r2SCAN run on Sr2CaRuO6 (space group I4/m) finished: energy of formation = -2.40 eV per atom
r2SCAN+rVV10 run on Li2PuCl8 (space group C2/m, #12) finished: energy of formation = -1.70 eV per atom
r2SCAN+U run on KMn(PO4)2 (space group P-1) finished: energy of formation = -2.16 eV per atom
r2SCAN run on Ca3YAl8 (space group P3m1, #156) finished: energy of formation = -0.39 eV per atom